Simulation summary

* Zr2Fe2Ga (space group P4/mbm, no. 127): DFT-r2SCAN mean spins with what they induce (Fe) 1.64 μB
* WFeAl (space group I4mm, no. 107): DFT-r2SCAN mean spins with what they induce (Fe) 1.29 μB
* BiVO(PO4) (space group P-1, no. 2): r2SCAN+U mean spins with what they induce (V) 3 μB
* Ba3CaFe2O9 (space group P6_3/mmc, no. 194): r2SCAN+U mean spins with what they induce (Fe) 3 μB
* SrFeOSe (space group Pnma): DFT-r2SCAN mean spins with what they induce (Fe) 4 μB
* MnAlGeO5 (space group Pnnm, no. 58): DFT-r2SCAN mean spins with what they induce (Mn) 3.95 μB
* MnCrAsO6 (space group P42nm): r2SCAN+U mean spins with what they induce (Mn) 3 μB, mean spins with what they induce (Cr) 3 μB
* MnCrF5 (space group C2/c): r2SCAN+U mean spins with what they induce (Mn) 5 μB, mean spins with what they induce (Cr) 3 μB
* Sc3MoC4 (space group Immm): DFT-r2SCAN mean spins with what they induce (Mo) 0.69 μB
* Co3FeS4 (space group P-43m, no. 215): DFT-r2SCAN mean spins with what they induce (Co) 2.07 μB, mean spins with what they induce (Fe) 3.22 μB
* Sr2TmRuO6 (space group P2_1/c, no. 14): DFT-r2SCAN mean spins with what they induce (Ru) 2.91 μB
* ZnNiFeF6 (space group P42nm): r2SCAN+U mean spins with what they induce (Ni) 2 μB, mean spins with what they induce (Fe) 4 μB
* Sr3LuCrO6 (space group R-3c): r2SCAN+U mean spins with what they induce (Cr) 3 μB
* PdSnF6 (space group P-31c, no. 163): DFT-r2SCAN mean spins with what they induce (Pd) 2 μB
* CuICl2 (space group P-1): DFT-r2SCAN mean spins with what they induce (Cu) 0.97 μB
* La4FeO8 (space group Cmmm, no. 65): r2SCAN+U mean spins with what they induce (Fe) 4 μB